Simulation summary

According to PET-OMAD-S+D3(BJ) (machine-learned potential), Li₄NI (P4/nmm, #129) has a lowest optical phonon at the zone centre (negative if imaginary) of -245.8 cm⁻¹.

According to HSE06+D3(BJ), S₄O₁₅I₂ (P1, #1) has a calculated widest gap near the Fermi level of 3.912 eV and a calculated gap between filled and empty levels of 3.912 eV.

According to r2SCAN shifted to the HSE06 gap, PbP₆N₁₂H₄ (Fmm2, #42) has an onset of direct absorption at 1 per μm of 5.11 eV, a calculated onset above band gap of 0.18 eV, an onset of direct absorption at 10 per μm of 5.80 eV, a direct absorption at 589 nm of 0.00 per μm and an efficiency of an ideal solar cell 0.5 μm thick by direct absorption of 0.0 %.

According to r2SCAN+rVV10 with HSE06 band edges, the orthorhombic CaAg(001)/tetragonal SrTiN₂(001) interface (remark: this method failed a lab check: a barrier's change between two metals on one substrate) has an electron barrier of 0.14 eV and a hole barrier of 1.77 eV.

At the HSE06+SOC level, p-type carriers in La₂Sr₂O₅ (Cmce, #64) shows a highest power factor over relaxation time (300 K) of 10 ×10¹⁰ W/(m K² s), a highest power factor over relaxation time (600 K) of 22 ×10¹⁰ W/(m K² s) and a highest power factor over relaxation time (900 K) of 27 ×10¹⁰ W/(m K² s).

At the r2SCAN level, Ga₉Ir₂Mg₃ (Immm, #71) shows an electrons per atom (filled shells, Ir 5d) of 8.2, a band centre from the Fermi level (filled shells, Ir 5d) of -3.09 eV, an electrons per atom (filled shells, Ga 4s) of 1.1, a band centre from the Fermi level (filled shells, Ga 4s) of -7.04 eV, an electrons per atom (filled shells, Ga 4p) of 2.4 and a band centre from the Fermi level (filled shells, Ga 4p) of -4.07 eV.

According to r2SCAN, PtRhNbTa (Pmmm, #47) has a shear modulus of 107 GPa, a Young's modulus of 281 GPa, a Poisson ratio of 0.32, a density of 15 g/cm³, a hydrostatic bulk modulus of 253 GPa and a universal anisotropy index of 1.6.

According to r2SCAN+U, ULiNa₂O₄ (I4/mmm, #139) has a largest spin moment within a sphere of 0.84 μB.

At the r2SCAN level, shandite SnInCo₃S₂ shows a mean Bader charge (Co) of 0.06 e, a mean Bader charge (In) of 0.77 e, a mean Bader charge (Sn) of 0.64 e and a mean Bader charge (S) of -0.79 e.

At the r2SCAN+rVV10 level, AcSrRbCl₆ (P3̄1c, #163) shows a band centre from the valence band top (filled shells, Cl 3p) of -0.73 eV.

At the r2SCAN with HSE06 band edges level, an Er substitutional on In in ordered In₀.₂₅Al₀.₇₅N (Cm, #8) (in equilibrium with the phases into which the crystal would decompose) shows a formation energy with Fermi level in mid gap of 1.24 eV.

According to HSE06, Pd₃Pt (Pmm2, #25) (remark: doubtful) has a volume of 15.0 Å³ per atom.

At the r2SCAN level, Ru₃Ge (Pnma, #62) shows a density of 11.29 g/cm³, an energy above competing phases of 226 meV/atom, a cohesive energy of 5.60 eV/atom and a states at Fermi level of 0.96 per eV per atom.

At the r2SCAN level, Zn₈AuIr₂ (Cmmm, #65) shows a formation energy of -0.19 eV per atom.

According to r2SCAN, PtNi₃ (I4/mmm, #139) has a highest phonon frequency of 277 cm-1, a mean phonon frequency of 179 cm-1, a Debye temperature of the mean phonon frequency of 343 K, a widest phonon gap of 0 cm-1, a zero point energy of 33.2 meV/atom and an isochoric specific heat at 298 K of 0.251 J/(g K).

According to r2SCAN, scheelite-type BaMoO4 (I41/a) (at 600 K) has a cubic forces at classical thermal displacements percent of harmonic of 21, a four phonon percent of heat carrying phonons scattering of 23 and a tunnelling percent of conductivity of 25.